First-principles data

* SrNiP (P6̄m2): rMS-RPBEl conventional cell volume 60.94 Å³, number of formula units Z 1, volume per atom 20.31 Å³
* ScZrSe3 (P-6c2): mBEEF conventional cell volume 249.2 Å³, number of atoms in the cell 10